First-principles data

r²SCAN run on ScRh4ZnIn2 [P4/mmm, #123] finished: Sc 3d partial density of states at the Fermi level per eV per Sc atom = 0.16, Rh 4d partial density of states at the Fermi level per eV per Rh atom = 0.19, Zn 3d partial density of states at the Fermi level per eV per Zn atom = 0.010, In 5s partial density of states at the Fermi level per eV per In atom = 0.024, In 5p partial density of states at the Fermi level per eV per In atom = 0.12
r²SCAN run on TiNi2Zn [Fm-3m, #225] finished: ε′(633 nm) = 13, imaginary part of the dielectric function at 633 nm = 23
r²SCAN with HSE06 band edges run on 3C-SiC, ruthenium at the carbon position (Ru_C) (remark: further charges may be stable) finished: PL band width W(300 K) for electron capture by the +2 state = 0.40 eV
B3LYP run on BiAs3Se6 [P2_1/m, #11], (001)-plane biaxial strain: -1.5% finished: calculated minimum vertical band gap = 1.812 eV
r²SCAN+rVV10 run on Co2AlSi2 (0001) (P-3m1)/CaO2 (001) (I4/mmm) stack (remark: this method failed a lab check: work of separation) finished: work of separation per unit area = 5.89 J m-2
r²SCAN run on BaPt2Ga2 [P4/nmm] finished: principal component of the electric field gradient at the barium site = -0.84 ×10²¹ V/m², asymmetry parameter of the electric field gradient at Ba = 0.00, absolute value of eQV_zz/h at the barium nucleus = 4.81 MHz, Ba NQR frequency ν_NQR (highest line) = 2.40 MHz
r²SCAN+rVV10 run on Er6NiI10 [P-1, #2] finished: m*_h (10° off [1−10]) = 0.84 m_e, m*_h (25° off [110]) = 1.9 m_e, hole effective mass at 8° from the normal to the ab plane = 7.3 m_e
r²SCAN run on Ag7TaS6 [Pc], neutral Ag vacancy, site 2a at 0.44 0.14 0.94, Ag-rich finished: formation energy of the unrelaxed defect = 1.06 eV
r²SCAN+rVV10 run on a-Zr0.67Y0.26Si0.07OxNy (N/(N+O) = 0.36) (remark: a learned potential made the glass; this method failed its lab check; its conductivities tend to be low) finished: vibrational thermal conductivity at 600 K in the Allen–Feldman model = 1.09 W/m·K
r²SCAN+rVV10 run on Ba3Au4Sb4 [C2/m] (remark: metallic, and in good metals electrons carry most of the heat) finished: B/G = 2.17, longitudinal sound velocity v_L = 3.23 km/s, transverse wave speed c_T = 1.72 km/s, average acoustic velocity = 1.93 km/s, T_D = 187 K, κ_ph,min = 0.39 W/m·K
r²SCAN+rVV10 run on CuZn (110)/CoSi (110) finished: interface separation energy = 2.62 J m-2, work of adhesion (limited to the metal's work of cohesion) = 2.62 J m-2, Young's contact angle = 51 deg, interfacial separation = 1.53 Å
r²SCAN run on ScFeCo2C [P4/mmm, #123] finished: principal component of the electric field gradient at the cobalt site = -3.50 ×10²¹ V/m², asymmetry parameter of the electric field gradient at Co = 0.55, absolute value of eQV_zz/h at the cobalt nucleus = 35.5 MHz, Co NQR frequency ν_NQR (highest line) = 7.37 MHz, principal component of the electric field gradient at the carbon site = 0.04 ×10²¹ V/m², asymmetry parameter of the electric field gradient at C = 0.00
r²SCAN+rVV10 run on LiBaP [P6_3/mmc, #194], at 300 kelvin finished: cubic anharmonic force as a percentage of the harmonic force at classical thermal displacements = 17, percentage contribution of four-phonon processes to the scattering of heat-carrying phonons = 8, percentage contribution of tunneling to thermal conductivity = 2
r²SCAN+SOC run on double perovskite LiBa2ReO6 [Fm-3m, #225], holes finished: S at carrier concentration 1e+18 cm⁻³ and T = 900 K = 874 μV K⁻¹, S at carrier concentration 1e+19 cm⁻³ and T = 900 K = 675 μV K⁻¹, S at carrier concentration 1e+20 cm⁻³ and T = 900 K = 477 μV K⁻¹, S at carrier concentration 1e+21 cm⁻³ and T = 900 K = 278 μV K⁻¹
r²SCAN+rVV10 run on MoSi2 (110) (I4/mmm)/TlBiS2 (10-14) (R-3m) stack, coincidence cell 2 finished: closest atomic contact across the interface = 2.29 Å, interface dipole barrier = 0.668 eV
r²SCAN run on Zr8FeGa2 [C2/m] finished: Bader partial charge averaged over Zr sites = 0.70 e, Bader partial charge averaged over Fe sites = -2.14 e, Bader partial charge averaged over Ga sites = -1.75 e